Calculated properties

MgO(100) with a ThS₂(100) overlayer, lattice match 2 by r2SCAN+rVV10 with HSE06 band edges → valence offset (film less substrate) -0.353 eV, conduction offset (film less substrate) -5.40 eV
Pt-Fe-Pd compound Pt₂Fe₅Pd₃ (P2/m) by TM → density of states within about 0.2 eV of the Fermi level 0.636 states/eV per atom, spin polarisation near the Fermi level -45.40 %, largest spin moment on one atom 2.967 μB
radium europium bismuth oxide Ra₂EuBiO₆ (R3̄) by r2SCAN shifted to the HSE06 gap → refractive index at 589 nm (across c) 2.02, refractive index at 589 nm (along c) 2.03
Pd-Ag compound PdAg₃ (I4/mmm) by EAM (force field) (remark: without LO-TO splitting) → top optical phonon 186 cm⁻¹
non-crystalline germanium-silicon-selenium (44 at.% Ge, 26 at.% Si and 30 at.% Se) by r2SCAN+rVV10 (remark: a learned potential made the glass) → density 4.32 g/cm³
SrPdZn2 (Cmcm) by r²SCAN → absorption of a small sphere in water (400 to 700 nm) 30 μm²/μm³, absorption of a small sphere in water (700 to 1350 nm) 4.7 μm²/μm³
scandium palladium arsenide ScPd₇As₂ (I4/mmm) by r²SCAN → reflectance (450 nm) 55 %, reflectance (550 nm) 56 %, reflectance (633 nm) 59 %, reflectance (650 nm) 59 %
TcCCl₇ (P1̄) by r2SCAN+rVV10 → largest atomic moment 1.85 μB, magnetisation 0.00 T, lead of parallel spins over the best other order -4 meV per magnetic atom
Zr-Ir-Au compound ZrIr₂Au (P4/mmm), -1% uniaxial strain along [001] by r²SCAN → mean transverse strain 0.351 %
FeS (P4/nmm), -2% uniaxial strain along [100] by r2SCAN-L → density of states within about 0.2 eV of the Fermi level 0.493 states/eV per atom, mean Fermi velocity 3.269 10⁵ m/s
Rb2Tm2ZrS6 (C2/m) by r2SCAN+rVV10 shifted to the HSE06 gap → refractive index at long wavelengths 2.23, electronic permittivity 4.98, refractive index at 589 nm 2.37, birefringence at long wavelengths 0.161, birefringence at 589 nm 0.221, Abbe number 11
O₂Bi₂F₆ (Cmce) by r2SCAN+rVV10 → mean Bader charge (Bi) 2.25 e, mean Bader charge (O) -0.01 e, mean Bader charge (F) -0.75 e
Li-Pb-Sn compound Li₈PbSn₂ (R3̄m) by r²SCAN → field gradient Vzz (Pb) -24.4 ×10²¹ V/m², field gradient's asymmetry (Pb) 0.00, field gradient Vzz (Sn) 6.62 ×10²¹ V/m², field gradient's asymmetry (Sn) 0.00
cesium lutetium bismuth sulfide Cs₂Lu₂Bi₂S (I4/mmm) by HSE → density of states within about 0.2 eV of the Fermi level 0.200 states/eV per atom
MgPtAl5 (P4/mmm) by r²SCAN → states at the Fermi level 0.30 per eV per atom
Fe5Ir3 (Cmmm) by r²SCAN → states at the Fermi level per eV per atom of its element (Fe 3d) 0.32, states at the Fermi level per eV per atom of its element (Ir 5d) 0.15